Simulation summary

crystal & space group & theory & remark & result \\
\hline
ScInS3 & Cmc2_1, No. 36 & r2SCAN+rVV10 & - & percent change in lattice parameter a per 1% change in volume 0.15; percentage b-axis strain at 1% volumetric strain 0.70; axial strain ε_c (%) at a volume strain of 1% 0.16 \\
Sr6YGa(BO3)6 & R-3, No. 148 & DFT (r2SCAN) & - & percent change in lattice parameter a per 1% change in volume 0.40; axial strain ε_c (%) at a volume strain of 1% 0.19 \\
CuGeSiP3 & Cm, No. 8 & DFT (r2SCAN) & - & percent change in lattice parameter a per 1% change in volume 0.32; percentage b-axis strain at 1% volumetric strain 0.34; axial strain ε_c (%) at a volume strain of 1% 0.34 \\
tetragonal TiIr & - & DFT (r2SCAN) & - & percent change in lattice parameter a per 1% change in volume 0.33; axial strain ε_c (%) at a volume strain of 1% 0.34 \\
Bi4As2S3 & P-3m1 & r2SCAN+rVV10 & - & percent change in lattice parameter a per 1% change in volume 0.17; axial strain ε_c (%) at a volume strain of 1% 0.66 \\
TbNiIn2 & Cmcm, No. 63 & DFT (r2SCAN) & - & percent change in lattice parameter a per 1% change in volume 0.25; percentage b-axis strain at 1% volumetric strain 0.41; axial strain ε_c (%) at a volume strain of 1% 0.33 \\
ordered In0.75Ga0.25N & Cm, No. 8 & DFT (r2SCAN) & - & percent change in lattice parameter a per 1% change in volume 0.33; percentage b-axis strain at 1% volumetric strain 0.36; axial strain ε_c (%) at a volume strain of 1% 0.32 \\
PbSn3Te4 & Cmmm, No. 65 & r2SCAN+rVV10 & In frozen waves, with the same functional and other k-points, the mode nearest to the one at 48i cm⁻¹ lies at 33i, so that frequency is doubtful; In frozen waves, with the same functional and other k-points, the mode nearest to the one at 47i cm⁻¹ lies at 33i, so that frequency is doubtful & percent change in lattice parameter a per 1% change in volume 0.33; percentage b-axis strain at 1% volumetric strain 0.34; axial strain ε_c (%) at a volume strain of 1% 0.33 \\